Computed values

## SrN6 in Fddd
r2SCAN results
V/N: 14.9 Å3/atom

## amorphous BCN:H (18 at.% B, 60 at.% C, 17 at.% N and 5 at.% H, mass density 2.467 g cm⁻³)
r2SCAN+rVV10 results
remark: a learned potential made the glass
pressure P: 2.4 GPa

## Fe₄B₆O₁₃ in No. 121
HSE06 results
calculated minimum vertical gap between the valence and conduction bands: 3.60 eV
ρ_calc: 3.87 g/cc
ΔE vs. competing phases: -32 meV/atom

## Sn₃SeS₅ in No. 146
optPBE-vdW results
V/N: 24.9 Å3/atom

## Si₃₅C₃₇ in No. 156
HSE06 results
ρ_calc: 3.25 g/cc
ΔE vs. competing phases: 46 meV/atom

## Rb₂SeS in No. 63
r2SCAN+rVV10 results
average electron effective mass: 0.67 m0

## NbVNi in Amm2
r2SCAN results
V/N: 13.8 Å3/atom

## Na3CrF5 in Cm
r2SCAN+U results
ρ_calc: 3.02 g/cc
ΔE vs. competing phases: 95 meV/atom

## VTa₂Si₂ in No. 127
PBEsol results
V/N: 14.7 Å3/atom

## SnAs₂Se₄ in No. 166
r2SCAN+rVV10 shifted to the HSE06 gap results
calculated absorption onset energy minus bandgap: 0.27 eV
direct absorption edge (α = 10 μm⁻¹): 0.99 eV
589 nm absorption coefficient due to k-conserving transitions: 94 per μm
η_max of an ideal 0.5 μm thick solar cell (direct transitions only): 15.1 %

## ScMnCoB₂ in No. 119
r2SCAN + spin-orbit coupling results
cobalt orbital moment m_orb for S ∥ c: 0.047 μ_B
μ_orb of Co (spins ∥ a): 0.039 μ_B

## Na₂Ga₂GeO₆ in No. 12, V_{Na} defect
r2SCAN with HSE06 band edges results
remark: further charges may be stable
(0/1−) thermodynamic transition level above the valence band edge: 1.27 eV
(0/1−) thermodynamic transition level below the conduction band edge: 3.88 eV

## α-Li₃N(101̄0)/cubic Li₂S(111)
r2SCAN+rVV10 with HSE06 band edges results
VBO (Li₃N relative to Li₂S): 1.76 eV
CBO (Li₃N relative to Li₂S): -0.556 eV

## Ti2Bi in I4/mmm
PBEsol results
modulus of elasticity in shear: 21 GPa
elastic modulus (E): 58 GPa

## SnGe₃ in No. 160, (0001) biaxial strain, ε = +1%
vdW-DF2 results
electronic DOS in a window of about ±0.2 eV centered on the Fermi energy: 0.159 states/eV per atom
mean carrier speed at the Fermi energy: 5.524 10⁵ m/s
elastic strain energy: 1.426 meV/atom
mean in-plane stress (negative in compression): 0.828 GPa

## SnAu in R-3m
LDA results
remark: doubtful: it includes the strain energy of another functional's geometry
E − E(P63/mmc): 63.01 meV/atom

## Ca₃IrCu₂ in No. 62
r2SCAN results
Drude plasma frequency: 2.29 eV
Fermi velocity v_F (rms): 2.79 ×10⁵ m/s
ρ_0 × λ: 28.6 ×10⁻¹⁶ Ω m²
lowest Drude plasma frequency: 1.84 eV
Drude plasma energy (maximum over directions): 2.68 eV
resistivity–mean free path product along the best axis: 21.0 ×10⁻¹⁶ Ω m²

## Bi₂(SO₄)(TeO₃)₂ in No. 15
HSE06 results
calculated band gap E_g: 4.94 eV

## Zr₂Cu₂Au in No. 127
r2SCAN results
shortest Cu–Cu distance: 2.44 Å
distance between the nearest zirconium and copper atoms: 2.67 Å
distance between the nearest copper and gold atoms: 2.73 Å

## yttrium pyrogermanate in No. 15
MACE-MPA-0 (machine-learned potential) results
formation energy from the elements: -2.77 eV/atom

## La₃MgBi₅ (101̄0) in No. 193, La-terminated, with Bi beneath
r2SCAN+rVV10 results
average surface stress (f_xx + f_yy)/2 (positive in tension): 1.1 N/m

## SiNF in R3m
r2SCAN+rVV10 results
interlayer slip barrier per unit area: 1.67 meV Å⁻²

## BaY(BO3)2 in R-3
r2SCAN results
distance between the nearest boron and oxygen atoms: 1.37 Å
distance between the nearest yttrium and oxygen atoms: 2.25 Å
distance between the nearest barium and oxygen atoms: 2.78 Å

## MgHgSn₂As₄ in No. 82
r2SCAN+rVV10 results
band gap pressure coefficient: 86.6 meV/GPa
calculated band-gap deformation potential dE_g/d ln V: -4.88 eV
calculated direct band gap deformation potential ∂E_g,dir/∂ln V: -4.88 eV
incompressibility K: 56.4 GPa